Calculations on tetragonal Ba$_{2}$Pt$_{3}$AgZn$_{4}$ (space group P$\bar{4}$m2, #115) with r2SCAN yield an energy above hull of 27 meV/atom, a cohesive energy of 3.59 eV/atom, a states at Fermi level of 0.36 per eV per atom, an unenhanced Sommerfeld coefficient of 8.4 mJ/(mol K²), a density of 9.64 g/cm³ and a formation energy with spin-orbit coupling of -0.570 eV/atom.